{"compound": "HfNb₂N", "space_group": "P4/nmm", "system": "+1% (001) biaxial strain", "method": "DFT-r2SCAN", "ΔE vs. the undeformed cell [meV atom⁻¹]": 2.730, "mean in-plane normal stress in the tension-positive convention [GPa]": 2.847}
{"compound": "Mo₂VSi₃", "space_group": "Amm2", "method": "SevenNet-l3i5 (machine-learned potential)", "min. optical phonon freq. at Γ (imag. as negative) [cm^-1]": -49.30}
{"compound": "MgCdHg2Se4", "space_group": "I-42m", "system": "-0.8% uniaxial strain along [100]", "method": "GW (G0W0@r2SCAN)", "theoretical electronic band gap [eV]": 1.08}
{"compound": "C₁₅H₂₀BrNO₃", "space_group": "P2₁", "method": "r2SCAN+rVV10", "electron effective mass mn* (density of states) [mₑ]": 8.4, "effective DOS Nc (T = 300 K) [per cm³]": 6.1e+20, "gap to the next-higher conduction band [eV]": 0.00, "mh* [mₑ]": 11, "mh* (DOS) [mₑ]": 9.8, "effective density of states in the valence band at 300 K [per cm³]": 7.7e+20}
{"compound": "zinc-blende boron nitride", "system": "diffusion of interstitial zinc, q = +2", "method": "DFT-r2SCAN", "remark": "this method missed its lab check", "three-dimensional diffusion barrier [eV]": 1.50}
{"compound": "Ba4SrAl6", "space_group": "P-6m2", "method": "DFT-r2SCAN", "imaginary dielectric function ε2 (interband only) at 0.5 eV": 37, "imaginary dielectric function ε2 (interband only) at 0.75 eV": 33, "imaginary dielectric function ε2 (interband only) at 1 eV": 32, "imaginary dielectric function ε2 (interband only) at 1.25 eV": 21, "imaginary dielectric function ε2 (interband only) at 1.5 eV": 15, "imaginary dielectric function ε2 (interband only) at 2 eV": 16}
{"compound": "Bi₃SbSe₆", "space_group": "P2₁/m", "system": "neutral vacant bismuth site (VBi), 2e (0.05, 0.25, 0.34), Bi-rich environment", "method": "r2SCAN+rVV10", "formation energy before geometry optimization [eV]": 3.86}
{"compound": "WMnRh₆", "space_group": "P4/mmm", "method": "DFT-r2SCAN", "L* value": 87, "redness (a*)": 0.00, "b* (CIELAB color)": 1, "metric chroma C*ab": 1}
{"compound": "Mg₂IrO₄", "space_group": "C2/m", "method": "DFT-r2SCAN", "ρ [g/cm3]": 7.25, "energy above the convex hull of competing phases [meV atom⁻¹]": 47, "cohesive energy per atom [eV per atom]": 5.19, "N(EF) [per eV per atom]": 0.22}
{"compound": "Mg₁₄CrAl", "space_group": "Amm2", "method": "DFT-r2SCAN", "size of the Al NMR quadrupolar coupling CQ [MHz]": 1.40, "Al NQR frequency ν_NQR (highest line) [MHz]": 0.410}
{"compound": "hexagonal molybdenum ditelluride (0001)/hexagonal molybdenum disulfide (0001)", "method": "r2SCAN+rVV10 with HSE06 band edges", "band offset VBM(MoTe₂) − VBM(MoS₂) [eV]": 0.364, "band offset CBM(MoTe₂) − CBM(MoS₂) [eV]": 0.126, "observed": "the interface of MoTe2 with MoS2: valence band offset = 0.9 eV (in size, atomically thin van der Waals heterostructure, XPS and UV-Vis absorption), conduction band offset = 0.46 eV (in size, atomically thin van der Waals heterostructure, XPS and UV-Vis absorption)"}
{"compound": "ZrVF6", "space_group": "I4/mmm", "system": "neutral Zr vacancy, 32-atom cell", "method": "DFT-r2SCAN", "mean outward NN displacement Δr around the defect [Å]": 0.278, "maximum atomic displacement in the host lattice [Å]": 0.286}
{"compound": "Ba₃AuSi₂", "space_group": "P2₁/c", "method": "DFT-r2SCAN", "saturation magnetisation μ_0M_s [T]": 0.040, "DOS spin polarization at EF [%]": 13}
{"compound": "K3Na2LiTeO6", "space_group": "Cc", "method": "DFT-r2SCAN", "theoretical electronic band gap [eV]": 3.11}
{"compound": "Mg₃O₂(TeO₃)", "space_group": "P2₁", "method": "r2SCAN+rVV10", "energy above the convex hull of competing phases [meV atom⁻¹]": 84, "cohesive energy per atom [eV per atom]": 4.83}
{"compound": "Be5Te3Se2", "space_group": "I-4m2", "system": "interstitial Be", "method": "r2SCAN with HSE06 band edges", "remark": "further charges may be stable", "0–0 transition energy for electron capture starting from charge state +2 [eV]": 1.35, "reorganisation energy λ for electron capture by a centre of charge +2 [eV]": 0.55, "photoluminescence peak energy for radiative recombination of a conduction-band electron with the defect in charge state +2 [eV]": 0.81, "emission bandwidth at 300 K for electron capture by a center of charge +2 [eV]": 0.40}